Computed values

r2SCAN+rVV10 gives K2AgVS4 [Fddd, no. 70] an electric field gradient V_zz at K of 0.83 ×10²¹ V/m², a (V_xx − V_yy)/V_zz at the K site of 0.32, a magnitude of e²qQ/h at the K site of 1.20 MHz, a highest K NQR frequency of 0.612 MHz, an electric field gradient V_zz at Ag of -5.62 ×10²¹ V/m² and a (V_xx − V_yy)/V_zz at the Ag site of 0.21. r²SCAN predicts that Sc2Ni2Zn [P4/mbm, no. 127] has an electric field gradient V_zz at Sc of 2.37 ×10²¹ V/m², a (V_xx − V_yy)/V_zz at the Sc site of 0.04, a magnitude of e²qQ/h at the Sc site of 12.6 MHz, a highest Sc NQR frequency of 2.71 MHz, an electric field gradient V_zz at Ni of 5.06 ×10²¹ V/m² and a (V_xx − V_yy)/V_zz at the Ni site of 0.19.